DFT results

formula  symmetry  method  elastic constant (C44) [GPa]  elastic constant (C55) [GPa]  elastic constant (C66) [GPa]
BaSn4  Cmcm  DFT (r2SCAN)  18.5  24.6  26.0